r2SCAN meta-GGA gives Hf2Pd9Au intermetallic [P4/mmm] a single-crystal elastic constant C11 of 246 GPa, a single-crystal elastic constant C12 of 149 GPa, a single-crystal elastic constant C13 of 150 GPa, a single-crystal elastic constant C33 of 243 GPa, a single-crystal elastic constant C44 of 90.8 GPa and a single-crystal elastic constant C66 of 100 GPa.
r2SCAN meta-GGA predicts that the neodymium rhodium silicide NdRh3Si2 [Imma] has a single-crystal elastic constant C44 of 116 GPa, a single-crystal elastic constant C55 of 87.2 GPa and a single-crystal elastic constant C66 of 78.1 GPa.
r2SCAN+rVV10 predicts that Tl2PbHfSe4 [C2/c] has a single-crystal elastic constant C46 of 11.6 GPa.
r2SCAN meta-GGA predicts that MgGe2O5 [P-1] has a single-crystal elastic constant C11 of 305 GPa, a single-crystal elastic constant C12 of 104 GPa, a single-crystal elastic constant C13 of 91.5 GPa, a single-crystal elastic constant C22 of 271 GPa, a single-crystal elastic constant C23 of 113 GPa and a single-crystal elastic constant C33 of 329 GPa.